crystal  symmetry  functional  minimum over k of E_c(k) − E_v(k) in r2SCAN-based G0W0 [eV]  G₀W₀/r²SCAN gap difference E_g(direct) − E_g(fundamental) [eV]
LiNO3  P6322  G₀W₀@r2SCAN  7.29  0.86